Calculated properties

* Y₃Ir₂Si₃ (Cmcm, no. 63): DFT (r2SCAN) energy above hull 9 meV/atom, cohesive energy 6.15 eV/atom, states at Fermi level 0.46 per eV per atom, unenhanced Sommerfeld coefficient 8.56 mJ/(mol K²), density 8.02 g/cm³, formation energy with spin-orbit coupling -1.069 eV/atom
* ThCo2GeC (Cmcm): DFT (r2SCAN) energy above hull 40 meV/atom, cohesive energy 5.75 eV/atom, states at Fermi level 0.54 per eV per atom, unenhanced Sommerfeld coefficient 6.35 mJ/(mol K²), density 9.86 g/cm³, formation energy with spin-orbit coupling -0.377 eV/atom
* La₃Pd₂Cu₉ (Immm, no. 71): DFT (r2SCAN) energy above hull 59 meV/atom, cohesive energy 4.19 eV/atom, states at Fermi level 0.38 per eV per atom, unenhanced Sommerfeld coefficient 12.5 mJ/(mol K²), density 8.28 g/cm³
* Ba4SbSe2 (I41/amd): r²SCAN+rVV10 energy above hull 101 meV/atom, cohesive energy 4.19 eV/atom, states at Fermi level 0.37 per eV per atom, unenhanced Sommerfeld coefficient 6.09 mJ/(mol K²), density 4.80 g/cm³, formation energy with spin-orbit coupling -1.750 eV/atom